First-principles data

| crystal | space group | case | method | remark | result |
|---|---|---|---|---|---|
| monoclinic Rb₂SiOSe₂ | C2/m | - | r2SCAN+rVV10 | - | formation enthalpy -1.6 eV atom⁻¹ |
| orthorhombic KIO₂Cl₂ | Cmcm | - | r2SCAN+rVV10 | - | energy above hull (E_hull) 56 meV/atom; cohesive energy Ec 2.70 eV atom⁻¹; density 2.96 g/cm^3; formation enthalpy with spin-orbit coupling -0.912 eV atom⁻¹ |
| orthorhombic ZnSr₂S₃ | Pnma | - | r²SCAN | without LO-TO splitting | highest Γ-point phonon frequency 330 cm⁻¹ |
| tetragonal IrRh₃Ba₂Ge₄ | P4̄m2 | recoil-free γ-ray resonance absorption by iridium-193 | r²SCAN | - | Ir isomer shift δ (vs. Ir metal) -0.37 mm/s |
| triclinic V₃Ra₂HP₆O₂₂ | P1̄ | - | r2SCAN+U | - | magnitude of the V spin magnetic moment with spin-orbit coupling 1.53 Bohr magnetons; total ms (with SOC) 6.00 μB per formula unit |
| monoclinic In₄SiS₄ | Cc | - | HSE06 | - | computed band gap 1.2 eV |
| PbZnSeTe | Cc | - | r²SCAN | doubtful: this method may have relaxed the cell to another structure than the given one; without LO-TO splitting | highest Γ-point phonon frequency 207 cm⁻¹ |
| cubic SnTlCaNa | F4̄3m | - | r²SCAN | - | electron occupation of the 6s subshell per thallium atom 1.8; mean energy of the filled thallium 6s states measured from the valence band edge -6.45 eV; electron occupation of the 6p subshell per thallium atom 2.1; mean energy of the filled thallium 6p states measured from the valence band edge -1.84 eV; electron occupation of the 5s subshell per tin atom 1.6; mean energy of the filled tin 5s states measured from the valence band edge -6.72 eV |
| TaS2Br2 | P-1 | - | r2SCAN+rVV10 | - | formation enthalpy -0.9 eV atom⁻¹ |
| rhombohedral CrCsTe₂ | R3̄m | Te_Cr× center, periodic cell with 28 atoms | PBEsol+DMFT | - | maximum long-time d-shell magnetic moment in the paramagnetic phase 3.541 Bohr magnetons; maximum short-time (τ = 0) d-shell moment 3.720 Bohr magnetons |
| hexagonal Bi₂NbZr₆ | P6̄2m | - | r²SCAN | - | reflectivity at 450 nm 48 %; reflectivity at 550 nm 53 %; reflectivity at 633 nm 57 %; reflectivity at 650 nm 59 % |
| rhombohedral TlBiS₂O₈ | R3̄ | - | r²SCAN | - | avg. Bader charge (Tl) 0.89 e; avg. Bader charge (Bi) 2.20 e; avg. Bader charge (S) 4.06 e; avg. Bader charge (O) -1.40 e |